Simulation summary

Crystal  Symmetry  Method  Remark  Result  experiment
ordered CuBSe₁.₅S₀.₅  C2  r2SCAN meta-GGA  -  calculated density 5.37 g/cm³; energy relative to competing phases 43 meV per atom; E_coh per atom 4.08 eV atom⁻¹  -
CaNb₂O₆ (calcium metaniobate)  C2/m  r2SCAN meta-GGA  -  calculated density 4.31 g/cm³; energy relative to competing phases 16 meV per atom; E_coh per atom 6.65 eV atom⁻¹  CaNb2O6 (orthorhombic, Pbcn): density 4.7 g/cm³ (single crystal, directly measured, not X-ray, direct density measurement)
CaRh  Cmcm  r2SCAN meta-GGA  -  calculated density 4.95 g/cm³; energy relative to competing phases 94 meV per atom; E_coh per atom 4.06 eV atom⁻¹; DOS at the Fermi level 0.54 per eV per atom  -
Ag₂Ni₅  I4/mmm  DFT (PBEsol)  -  calculated density 9.923 g/cm³; average nearest-neighbor distance 2.473 angstrom; unit-cell parameter a 2.623 angstrom; c-axis lattice parameter 24.77 angstrom; mean first-shell distance ⟨R⟩ for the Ni site 2.561 angstrom  -
non-crystalline Ga₂₆Ge₁₂Te₆₂ (at.%)  -  r²SCAN+rVV10  a learned potential made the glass  mass density (ρ) 5.33 g/cm³  -
Hf2ZrPbB5  P-6m2  DFT (PBEsol)  -  calculated density 10.61 g/cm³; energy relative to competing phases 38 meV per atom; DOS at the Fermi level 0.23 per eV per atom  -
C₃₀H₁₅IN₉  P1  r²SCAN+rVV10  -  calculated density 1.61 g/cm³  -
NaTlRhMo₂O₃(PO₄)₃  Pmmn  r²SCAN+U  -  calculated density 4.66 g/cm³  -
amorphous Ge34Sb12Te54  -  r²SCAN+rVV10  a learned potential made the glass  mass density (ρ) 5.62 g/cm³  -
ZrW₂O₈ (zirconium tungstate)  C2/c  r2SCAN meta-GGA  -  calculated density 6.84 g/cm³; energy relative to competing phases 30 meV per atom; E_coh per atom 6.70 eV atom⁻¹  ZrW2O8 (cubic, ordered, P213): density 5.0345 g/cm³ (0.3 K)
amorphous Al58Si42 oxynitride with 24% N  -  a learned potential  -  mass density (ρ) 2.782 g/cm³; total atom concentration 82.764 atoms/nm³; ⟨CN_cation⟩ 4.182  -
CaTa2O6  P42/mnm  r2SCAN meta-GGA  -  calculated density 7.31 g/cm³; energy relative to competing phases 75 meV per atom; E_coh per atom 7.11 eV atom⁻¹  -